Pr2ZnTiO6 (R-3); DFT-r2SCAN; unit-cell volume (hexagonal axes, Z = 3) 362.7 Å³
cubic Cd₃ZnS₄ (P4̄3m); DFT-PBEsol; unit-cell volume 186.3 Å³; number of formula units Z 1; volume per atom 23.28 Å³
CoNiCu (C2/m); EAM (force field); unit-cell volume (12 atoms) 135.1 Å³; volume per atom 11.26 Å³
rhombohedral Tl₂O (R3̄m); DFT-r2SCAN; unit-cell volume (hexagonal axes, 18 atoms) 428.4 Å³; volume per atom 23.80 Å³
cubic Nb₄Tl₄O₁₃ (F4̄3m); DFT-r2SCAN; unit-cell volume (Z = 4) 1201 Å³
tetragonal SnZrHf (P4/nmm); MACE-MPA-0 (machine-learned potential); unit-cell volume 136.6 Å³; number of atoms in the cell 6
triclinic Si₃₉C₄₁ (P1); DFT-r2SCAN; unit-cell volume 816.8 Å³; number of formula units Z 1
hexagonal PbIn₂C (P6₃/mmc); DFT-PBEsol; unit-cell volume 164.3 Å³; number of formula units Z 2
rhombohedral Zn₃RuMg₂ (R3̄m); DFT-r2SCAN; unit-cell volume (hexagonal axes) 283.1 Å³; number of formula units Z 3
cubic MoNb₃ (Fm3̄m); DFT-r2SCAN; unit-cell volume (Z = 4) 276.0 Å³
Pt3Se4 (C2/m); DFT-r2SCAN; unit-cell volume 282.5 Å³; number of formula units Z 2
orthorhombic AlGa₂P₂As (Pmm2); GFN1-xTB (tight binding); unit-cell volume (12 atoms) 268.9 Å³